* MgCaBaSbP [Cmc21], Sb vacancy (VSb): r2SCAN+rVV10 with HSE06 band edges (remark: further charges may be stable) unpaired electrons (charge +2) 1, unpaired electrons (charge +1) 0.00
* Ga4CdSb4Se [R3m], Se vacancy (VSe): r2SCAN+rVV10 with HSE06 band edges unpaired electrons (charge 0) 0.00, unpaired electrons (charge -1) 1, unpaired electrons (charge -2) 0.00
* La3CuSnSe7 [P63], Sb on Sn's site: r2SCAN+rVV10 with HSE06 band edges unpaired electrons (charge +1) 0.00, unpaired electrons (charge 0) 1, unpaired electrons (charge -1) 0.00
* In2SrSe4 [Fddd], F atom occupying a Se lattice site (FSe), Wyckoff site 32h, x = 0.01, y = 0.0, z = 0.16: r2SCAN+rVV10 with HSE06 band edges unpaired electrons (charge +1) 0.00, unpaired electrons (charge 0) 1, unpaired electrons (charge -1) 0.00
* CaIn2S4 [Cccm], In vacancy: r2SCAN with HSE06 band edges unpaired electrons (charge +3) 0.00, unpaired electrons (charge +2) 1, unpaired electrons (charge +1) 0.00, unpaired electrons (charge -1) 0.00, unpaired electrons (charge -2) 1, unpaired electrons (charge -3) 0.00
* Ca2SiS4 [Pnma], Cl on S's site, site 8d at 0.17 0.54 0.27: r2SCAN with HSE06 band edges unpaired electrons (charge +1) 0.00, unpaired electrons (charge 0) 1, unpaired electrons (charge -1) 0.00
* Na2Se3 [Pnma], O atom occupying a Se lattice site (OSe), Wyckoff site 4c, atomic coordinates 0.25, 0.25, 0.84: r2SCAN with HSE06 band edges (remark: further charges may be stable) unpaired electrons (charge +1) 1, unpaired electrons (charge 0) 0.00
* beta-Si3N4, Ti atom occupying a Si lattice site (TiSi): r2SCAN with HSE06 band edges unpaired electrons (charge 0) 0.00, unpaired electrons (charge -1) 1, unpaired electrons (charge -2) 0.00
* Na3SbO3 [I-43m], Ce atom occupying a Na lattice site (CeNa): r2SCAN with HSE06 band edges unpaired electrons (charge +3) 0.00, unpaired electrons (charge +2) 1, unpaired electrons (charge 0) 1, unpaired electrons (charge -1) 0.00, unpaired electrons (charge -2) 1
* Sr4RhTaO8 [Cmmm], O vacancy, site 4i at 0 0.16 0: r2SCAN with HSE06 band edges (remark: further charges may be stable) unpaired electrons (charge +2) 0.00, unpaired electrons (charge +1) 1, unpaired electrons (charge 0) 0.00
* AlInCu2S4 [I-42m], F atom occupying a S lattice site (FS): r2SCAN with HSE06 band edges unpaired electrons (charge +1) 0.00, unpaired electrons (charge 0) 1, unpaired electrons (charge -1) 0.00
* Sn7Ti3O20 [Cmmm], Ti vacancy (VTi), crystallographic site 2a located at 0, 0, 0: r2SCAN with HSE06 band edges unpaired electrons (charge +1) 1, unpaired electrons (charge 0) 0.00, unpaired electrons (charge -3) 1, unpaired electrons (charge -4) 0.00
* T2-Al2MgC2 [P-3m1], native C interstitial (C_{i}): r2SCAN with HSE06 band edges unpaired electrons (charge +2) 0.00, unpaired electrons (charge +1) 1, unpaired electrons (charge 0) 2, unpaired electrons (charge -1) 1, unpaired electrons (charge -2) 0.00
* arsenopyrite-type RhP2, Rh vacancy (VRh): r2SCAN with HSE06 band edges unpaired electrons (charge 0) 1, unpaired electrons (charge -2) 1
* CdAg2SiTe2Se2 [C2], Te vacancy (VTe): r2SCAN+rVV10 with HSE06 band edges unpaired electrons (charge +2) 0.00, unpaired electrons (charge 0) 0.00, unpaired electrons (charge -1) 1, unpaired electrons (charge -2) 0.00
* TiZrPb2O6 [R3m], Cr interstitial (Cr_{i}): r2SCAN with HSE06 band edges (remark: further charges may be stable) unpaired electrons (charge +6) 0.00, unpaired electrons (charge +5) 1, unpaired electrons (charge +4) 2, unpaired electrons (charge +3) 3, unpaired electrons (charge +2) 4
* B4 MgSe, native Se interstitial (Se_{i}): r2SCAN+rVV10 with HSE06 band edges unpaired electrons (charge +2) 0.00, unpaired electrons (charge +1) 1, unpaired electrons (charge 0) 0.00, unpaired electrons (charge -2) 0.00
* cubic diamond (C), substitutional Na impurity (NaC): r2SCAN with HSE06 band edges unpaired electrons (charge +2) 1, unpaired electrons (charge +1) 2, unpaired electrons (charge 0) 3, unpaired electrons (charge -1) 2, unpaired electrons (charge -2) 1, unpaired electrons (charge -3) 0.00
* Ga2CaSe4 [I422], antisite Se on the Ga sublattice (SeGa): r2SCAN+rVV10 with HSE06 band edges (remark: further charges may be stable) unpaired electrons (charge +3) 0.00, unpaired electrons (charge +2) 1, unpaired electrons (charge +1) 0.00, unpaired electrons (charge 0) 1, unpaired electrons (charge -1) 0.00, unpaired electrons (charge -3) 0.00
* Zn3Ag2F8 [C2/m], Ag vacancy (VAg): r2SCAN with HSE06 band edges (remark: further charges may be stable; Its formation energy is below zero at every Fermi level, so either the crystal takes up this defect in bulk, or a competing phase that would limit it isn't listed) unpaired electrons (charge 0) 1, unpaired electrons (charge -1) 0.00
* CaMg3GeN4 [Cm], C on N's site, site 2a at 0.14 0 0.54: r2SCAN with HSE06 band edges unpaired electrons (charge 0) 1, unpaired electrons (charge -1) 0.00
* ZnBeSi2As4 [I-4], Be vacancy (VBe): r2SCAN with HSE06 band edges unpaired electrons (charge 0) 0.00, unpaired electrons (charge -1) 1, unpaired electrons (charge -2) 0.00
* B-Ta2O5 [C2/c], Zn on Ta's site: r2SCAN with HSE06 band edges (remark: further charges may be stable) unpaired electrons (charge +2) 1, unpaired electrons (charge +1) 0.00, unpaired electrons (charge -3) 0.00
* GaAs, P atom occupying a Ga lattice site (PGa): r2SCAN with HSE06 band edges unpaired electrons (charge +2) 0.00, unpaired electrons (charge +1) 1, unpaired electrons (charge 0) 0.00